Calculated properties

compound & symmetry & functional & a-axis hole mass m$_h$,a [m₀] & effective mass of holes along c* [m₀] & effective mass of holes in the b direction [m₀] \\
\hline
barium zinc iridium oxide (Ba3ZnIrO6) & C2/c, No. 15 & r²SCAN & 1.6 & 3.3 & 7.1 \\